First-principles data

formula; space group; system; functional; remark; total magnetic moment per atom [μB/atom]
HgMnSSe; Cm; -; DFT (PBEsol); not the ground state; 1.25
EuCdGeSe4; Ama2; -; hybrid DFT (HSE06); in its own antiferromagnetic order; 0.00
InGaS2; Pnma; -; r2SCAN+rVV10; -; 0.00
NaBaMgGaSe₂S₂; P-4; -; DFT (r2SCAN); -; 0.00
(101)-oriented Co₂Al₃ surface; I4/mmm; 8.6 Å thin film; DFT (PBEsol); -; 0.22
CaOsO₄; I4₁/a; -; hybrid DFT (HSE06); -; 0.00
nickel orthosilicate; Fd-3m; -; r2SCAN+U; -; 0.00
AlSnTaO₆; P4₂nm; -; r2SCAN+rVV10; -; 0.00
UCu₂P₂; P-3m1; -; DFT (r2SCAN); -; 0.00
BaZn₂Si₂O₇; Cmcm; -; DFT (r2SCAN); -; 0.00
magnesium indium telluride; I-4; -; hybrid DFT (HSE06); -; 0.00
Be₃Al₂C₃; P6₃/mmc; -; r2SCAN+rVV10; -; 0.00